Simulation summary

Crystal; Symmetry; Method; Remark; Result
SrPbGaTaO₆; R3; r2SCAN; -; "volume of the unit cell (hexagonal axes) 371.7 Å³; number of formula units Z 3; volume per atom 12.39 Å³"
PdNiGeSi; P4mm; PBE; -; "volume of the unit cell (Z = 1) 56.00 Å³; volume per atom 14.00 Å³"
TlCu3HfSe4; P-43m; MACE-MPA-0 (machine-learned potential); -; volume of the unit cell (Z = 1) 246.1 Å³
elemental tin; Pm-3m; AM05; -; volume of the unit cell (1 atom) 27.89 Å³
CoRh₂Ir; Cm; r2SCAN; -; "volume of the unit cell 106.3 Å³; number of atoms in the cell 8"
ZnHg₂In₃P₃S₃; Cm; PBEsol; -; "volume of the unit cell 585.1 Å³; number of formula units Z 2"
Ru₇Al; Fm-3m; r²SCAN+rVV10; -; "volume of the unit cell 433.1 Å³; number of formula units Z 4"
Ge11Sn; P3m1; PBE; -; volume of the unit cell (12 atoms) 298.4 Å³
NiFe; Pmmn; MEAM (force field); -; volume of the unit cell (4 atoms) 45.98 Å³
CdZn₅Te₂SSe₃; Cm; Stillinger-Weber (force field); -; volume of the unit cell (24 atoms) 599.7 Å³
Co₅PbGe; P4/mmm; HSE06; doubtful: the cell isn't fully relaxed; volume of the unit cell (7 atoms) 107.4 Å³
Nb₂Co₂GaBi; I-42d; r2SCAN; -; volume of the unit cell (24 atoms) 406.5 Å³
ordered Ba₀.₅Ca₀.₅SeO₃; R-3; r²SCANh+SOC; -; volume of the unit cell (hexagonal axes, 30 atoms) 500.5 Å³
LiCrTeSe; R3m; r²SCAN+rVV10; -; "volume of the unit cell (hexagonal axes) 249.5 Å³; number of atoms in the cell 12"
Ge₂Sn; P-3m1; optB86b-vdW; -; "volume of the unit cell 163.9 Å³; number of formula units Z 2"
FeGeF7; Pnna; r²SCAN+U+rVV10; -; "volume of the unit cell 476.3 Å³; number of formula units Z 4"
Be2ZnH6; Ibam; HSE06; -; "volume of the unit cell 324.7 Å³; number of atoms in the cell 36"
SbAs₃S₂Se₄; Cm; HSE06+D3(BJ); -; volume of the unit cell (Z = 2) 447.6 Å³
CoRhTe₂I₂; Cm; r²SCAN+rVV10; -; "volume of the unit cell 325.3 Å³; number of formula units Z 2"
Sn₄STe₃; R-3m; SCAN; -; "volume of the unit cell (hexagonal axes) 714.9 Å³; number of formula units Z 3"
K₂TiTe₂Se; Cmc2₁; r²SCAN+rVV10; -; volume of the unit cell (24 atoms) 843.8 Å³
GeSi3; Fmm2; PBEsol; -; "volume of the unit cell 348.7 Å³; number of formula units Z 4; volume per atom 21.80 Å³"
Sr₃ZnIn; Cmcm; r2SCAN; -; "volume of the unit cell 727.4 Å³; number of formula units Z 4; volume per atom 36.37 Å³"
V₂CrFe; Fm-3m; r2SCAN; -; volume of the unit cell (Z = 4) 203.4 Å³
NaBa₂Cu₃S₅; C2/m; r²SCAN+rVV10; -; volume of the unit cell (44 atoms) 922.2 Å³
ordered AlP₀.₅Sb₀.₅; R3m; r2SCAN; -; volume of the unit cell (hexagonal axes, 12 atoms) 297.0 Å³
BiV₃O₆; C2/m; r²SCAN+U+rVV10; -; "volume of the unit cell 250.8 Å³; number of formula units Z 2"
IrRh7; Fm-3m; PET-MAD-S 1.6 (machine-learned potential); -; volume of the unit cell (Z = 4) 441.8 Å³
PrVO₃; P2₁/c; r²SCAN+U; -; volume of the unit cell (Z = 4) 240.8 Å³
Y₃Ni₂Sn₃; Cmcm; r2SCAN; -; volume of the unit cell (32 atoms) 706.9 Å³
ScHfIr₂; Cmmm; r2SCAN; -; "volume of the unit cell 135.9 Å³; number of formula units Z 2"
BaSrHf₂O₆; P4/mmm; r2SCAN; -; "volume of the unit cell 141.3 Å³; number of formula units Z 1; volume per atom 14.13 Å³"